According to DFT-r2SCAN, AgRhMo2O8 (P-3m1) has a crystal density of 4.93 g/cm^3.
According to DD-RSH-CAM, S vacancy in AgBi2InS5 (Cmc21) (site 4a at 0 0.43 0.93) has a (2+/0) CTL above the VBM of 0.96 eV, a (2+/0) CTL below the CBM of 1.08 eV, a (0/2−) CTL above the VBM of 1.60 eV and a (0/2−) CTL below the CBM of 0.44 eV.
According to DFT-r2SCAN, the W-Rh compound W₂Rh (I4/mmm, no. 139) has a Fermi-level DOS projected onto W 5d orbitals (per eV per W atom) of 0.31 and a Fermi-level DOS projected onto Rh 4d orbitals (per eV per Rh atom) of 0.24.
At the DFT-r2SCAN level, WMnB (tungsten manganese boride) (Pmma, no. 51) shows a N(E_F) of 0.44 per eV per atom.
At the r2SCAN+rVV10 level, LaYO₃(100) (Pnma)/Ca₃BiN(110) (Pm3̄m) shows a work of separation of 0.779 J m-2, a shortest distance across the interface of 2.23 Å and an interfacial dipole of 0.410 eV.
According to DFT-r2SCAN, Ru₂GeAs (Pmc2₁, no. 26) has a Fermi-level DOS projected onto Ru 4d orbitals (per eV per Ru atom) of 0.54, a Fermi-level DOS projected onto Ge 4s orbitals (per eV per Ge atom) of 0.022, a Fermi-level DOS projected onto Ge 4p orbitals (per eV per Ge atom) of 0.13, a Fermi-level DOS projected onto As 4s orbitals (per eV per As atom) of 0.024 and a Fermi-level DOS projected onto As 4p orbitals (per eV per As atom) of 0.14.
At the MACE-MPA-0 (machine-learned potential) level, Ca₂AgHgAs₂ (calcium silver mercury arsenide) (P6̄m2, no. 187) shows a mean atomic volume of 24.0 Å^3/atom.
According to r2SCAN+U+rVV10, MnAl₂I₆Br₂ (C2/m, no. 12) has an energy above the convex hull of 4 meV/atom, a crystal density of 4.12 g/cm^3 and a formation energy with SOC of -0.874 eV atom⁻¹.
According to DFT-r2SCAN, the Lu-Rh-Cd compound Lu₂Rh₃Cd (P3̄m1, no. 164) has a distance between the nearest lutetium and rhodium atoms of 2.78 Å and a distance between the nearest rhodium and cadmium atoms of 2.81 Å.
At the DFT-r2SCAN level, KWO₂F₃ (Imma, no. 74) shows a linear pressure coefficient of E_g of 4.5 meV/GPa, a theoretical volumetric deformation potential of the energy gap of -0.12 eV, a theoretical change in the smallest direct energy gap per unit volumetric strain of -0.09 eV and a K of 25.7 GPa.
According to r2SCAN with HSE06 band edges, antisite Na on the Er sublattice in NaErO₂ (sodium erbium oxide) (C2/c, no. 15) (at (0, 0.31, 0.25) on a 4e lattice site) (remark: further charges may be stable) has a ZPL (e⁻ capture at q = -1) of 4.27 eV, a relaxation energy for electron capture in charge state -1 of 1.22 eV, a mean phonon energy ħω for electron capture at q = -1 of 41 meV, a HR factor S, lower limit (e⁻ capture, charge state -1) of 29.4, a classical barrier for electron capture by multiphonon emission at a center of charge -1 of 1.91 eV and a PL band maximum ħω_max for radiative capture of a CBM electron in charge state -1 of 3.05 eV.
According to DFT-r2SCAN, the Sr-Pt-In compound Sr₃Pt₄In₄ (Immm, no. 71) has a R(450 nm) of 42 %, a R(550 nm) of 52 %, a R(633 nm) of 57 % and a R(650 nm) of 58 %.
According to r2SCAN+rVV10, BaPtSb₂ (barium platinum antimonide) (P2/m, no. 10) has a N(E_F) including spin-orbit coupling of 0.13 per eV per atom.
At the r2SCAN+rVV10 level, non-crystalline Al–Si–P–O (19.5 at.% Al, 9.2 at.% Si, 6.7 at.% P and 64.5 at.% O) (remark: a learned potential made the glass; this method failed its lab check; its conductivities tend to be low) shows an Allen-Feldman thermal conductivity at 300 K of 0.990 W/m-K and a 300 K thermal diffusivity of 0.487 mm²/s.
At the r2SCAN+U level, LiMn(PO₄)₂ (P1̄, no. 2) shows an energy above the convex hull of 94 meV/atom and a crystal density of 3.35 g/cm^3.
At the DFT-r2SCAN level, LiGaSnO₄ (lithium gallium tin oxide) (Imma, no. 74) shows an energy above the convex hull of 43 meV/atom, a crystal binding energy relative to isolated atoms of 4.74 eV atom⁻¹, a crystal density of 5.50 g/cm^3 and a formation energy with SOC of -2.021 eV atom⁻¹.
At the r2SCAN+rVV10 with HSE06 band edges level, the CaB₂O₄(001) (Pbcn)/Pb₂ZrTiO₆(110) (I4mm) [perovskite (100)] heterojunction shows a band offset VBM(CaB₂O₄) − VBM(Pb₂ZrTiO₆) of -1.26 eV.
According to DFT-r2SCAN, Hf₃Pt₄Sb₄ (hafnium platinum antimonide) (I4̄2m, no. 121) has a linear pressure coefficient of E_g of 21.9 meV/GPa, a theoretical volumetric deformation potential of the energy gap of -2.80 eV, a theoretical change in the smallest direct energy gap per unit volumetric strain of -5.21 eV and a K of 128 GPa.
According to r2SCAN+U, Ni₂Sc₂O₇ (nickel scandium oxide) (Fd3̄m, no. 227) (T/K = 600) has a median mean free path (MFP) of heat-conducting phonons of 33 nm, a median group speed of heat-conducting phonon modes of 5.0 km/s and a median phonon lifetime (heat-carrying modes) of 5.5 ps.
According to r2SCAN+U shifted to the HSE06 gap, alpha-MnB₂O₄ has a RI at 589 nm (vibration direction 31° from a) of 1.76, a n_b(589 nm) of 1.77 and a refractive index n for 589 nm light polarised at 35° to the c axis of 1.79.
According to DFT-PBEsol, ScFeC₂ (scandium iron carbide) (Amm2, no. 38) has an electronic density of states near the Fermi level (within about 0.2 eV) of 0.552 states/eV per atom, an average electron speed at the Fermi level of 2.276 10⁵ m/s, a spin polarization around the Fermi energy of -26.35 %, a largest local magnetic moment (spin contribution) of 0.826 Bohr magnetons, a magnetocrystalline anisotropy energy E_MCA (positive favors an easy axis) of 0.005 meV/atom and a magneto-crystalline anisotropy energy (MAE) per volume (positive values favour an easy axis) of 0.075 MJ/m³.
According to DFT-PBEsol, In5Al2N3Sb4 (R3m) (remark: doubtful) has an electronic density of states near the Fermi level (within about 0.4 eV) of 0.176 states/eV per atom.
At the DFT-HSE06 level, interstitial Br diffusion in zinc-blende GaAs (charge state -1) (remark: not checked against measurements) shows a migration energy E_m for 3D transport of 0.84 eV.
According to HSE06+SOC, Be₂GeSiP₄ (I4̄, no. 82) has a thermopower S (undoped, T = 900 K) of 119 uV/K.